Calculated properties

PBEsol+DMFT gives TiPtAuZn (I-4m2) an electronic heat capacity coefficient γ of 7.736 mJ/(mol K²).
DFT-r2SCAN predicts that SrMgAg$_5$ (I$\bar{4}$m2) has an energy above hull of 7 meV/atom, a cohesive energy of 2.75 eV/atom, a states at Fermi level of 0.34 per eV per atom, an unenhanced Sommerfeld coefficient of 5.60 mJ/(mol K²) and a density of 7.47 g/cm³.